Within MS2, ferrous aluminate spinel is found to have an E<sub>form</sub> of -2.56 eV/atom. Experimentally, it has a formation enthalpy of -1966.5 kJ/mol. CaBe2Ge2-type LaNi<sub>2</sub>As<sub>2</sub> was studied in r²SCAN, where its Ni–As nearest-neighbor distance equals 2.38 Å and its La–Ni nearest-neighbor distance equals 3.15 Å. Within r²SCAN, cubic Laves phase lanthanum dialuminide in Fd-3m (remark: without LO-TO splitting) is found to have a highest phonon wavenumber at q = 0 (without LO–TO splitting) of 312 cm-1. Within r2SCAN+rVV10 with HSE06 band edges, P6<sub>3</sub>mc CuI(11-20)/F-43m AlSb(110) is found to have a valence band offset of CuI with respect to AlSb of -0.69 eV and a conduction band offset of CuI with respect to AlSb of 0.35 eV. tetragonal LaAg<sub>2</sub>Au<sub>4</sub> in I4/mmm was studied in r²SCAN, where its E<sub>form</sub> equals -0.47 eV/atom. Within r2SCAN+D4, Nd2Te5 in Cmcm (remark: 4f moments left out) is found to have a net magnetization of 0.00 μ_B/atom. Within GGA-PBEsol, Cd4SSeTe2 in I-42m is found to have a lattice constant a of 6.217 Å, a c-axis lattice parameter of 12.37 Å, a D<sub>calc</sub> of 5.666 g/cc and a nearest-neighbor distance averaged over all atoms of 2.621 Å. a film of W(110) on Y<sub>2</sub>O<sub>3</sub>(110) was studied in r2SCAN+rVV10 with HSE06 band edges, where its φ<sub>Bn</sub> equals 1.94 eV. Within r²SCAN, the (100) surface of Ba3AlO4F in Pnma (ending in O (out of OF) over F (out of OF), 2 Ba, Al, 2 O, Ba, O, O, Ba, 2 O, Al, 2 Ba, OF, OF and 2 Ba) is found to have a surface relaxation Δz of the outer O atoms (relative to the slab center, outward positive) of -0.24 Å. orthorhombic Ra<sub>2</sub>ZnP<sub>2</sub> in Ibam was studied in r2SCAN with spin–orbit coupling, where its energy separation of the spin-split valence bands equals 0.00 meV, its valence-band linear Rashba/Dresselhaus spin-splitting coefficient equals 0.00 eV Å, its conduction-band spin splitting equals 0.00 meV and its k-linear conduction-band spin-splitting coefficient equals 0.00 eV Å. Within HISS, orthorhombic Er<sub>2</sub>B<sub>3</sub>C<sub>2</sub> in Cmmm is found to have a computed energy band gap of 0.00 eV. rhombohedral CdAlSbTe in R3m was studied in TPSSh, where its computed energy band gap equals 1.69 eV. Within r²SCAN, BaMg2Zn9 in R-3m is found to have a spectral extent of optical hyperbolicity of 0.00 eV and an average interband ε₂ between 800 and 2500 nm of 65. Within HSE, orthorhombic MnAlSiO<sub>5</sub> in Pnnm is found to have a computed minimum direct energy gap of 4.07 eV. Within r²SCAN, orthorhombic Y<sub>2</sub>Co<sub>5</sub>Cu<sub>5</sub> in Pmmm is found to have a nearest-neighbour Co–Co distance of 2.40 Å, a Co–Cu nearest-neighbor distance of 2.47 Å and an Y–Cu nearest-neighbor distance of 2.81 Å. Within r²SCAN, cubic VCrMnRu in F-43m is found to have an intensity reflection coefficient at 450 nm of 57 %, an intensity reflection coefficient at 550 nm of 59 %, an intensity reflection coefficient at 633 nm of 56 % and an intensity reflection coefficient at 650 nm of 56 %. monoclinic Ta<sub>2</sub>NiSe<sub>7</sub> in C2/m was studied in HSE06 with spin–orbit coupling, where its undoped conductivity σ divided by scattering time τ at room temperature equals 18 ×10¹⁸ per Ω m s, its undoped conductivity σ divided by scattering time τ at 600 K equals 19 ×10¹⁸ per Ω m s and its undoped conductivity σ divided by scattering time τ at 900 K equals 21 ×10¹⁸ per Ω m s. Within HSE, monoclinic Mg<sub>2</sub>ScO<sub>2</sub>(BO<sub>3</sub>) in P2/m is found to have a computed energy band gap of 5.18 eV. tetragonal La<sub>2</sub>MnPt<sub>3</sub>As<sub>4</sub> in P-4m2 (opposite spins on successive (110) layers) was studied in HSE, where its net magnetization equals 0.00 μ_B/atom. Within vdW-DF-cx, orthorhombic Sc<sub>4</sub>SbS<sub>2</sub> in Cmcm (remark: doubtful: it includes the strain energy of another functional's geometry) is found to have an E<sub>form</sub> of -1.60 eV/atom. Within r2SCAN+rVV10, triclinic CsP<sub>15</sub> in P-1 is found to have a convex hull distance ΔE<sub>hull</sub> of 0.0 meV per atom, a cohesion energy of 3.51 eV/atom and a D<sub>calc</sub> of 2.50 g/cc. Within MACE-MPA-0 (machine-learned potential), tetragonal ZrTiAg in P4/nmm is found to have a volume per atom of 19.3 A^3/atom. Within r2SCAN+rVV10, rhombohedral CsTl<sub>2</sub>SbBr<sub>6</sub> in R3 is found to have a V<sub>zz</sub>(Cs) of 5.79 ×10²¹ V/m², a quadrupole asymmetry parameter for cesium of 0.00, a magnitude of the Cs quadrupole coupling constant of 0.480 MHz, a position of the highest-frequency peak in the cesium NQR spectrum of 0.103 MHz, a V<sub>zz</sub>(Sb) of -0.42 ×10²¹ V/m² and a quadrupole asymmetry parameter for antimony of 0.00. cubic Zr<sub>3</sub>GaC in Pm-3m was studied in MS-B86bl, where its volume per atom equals 18.3 A^3/atom.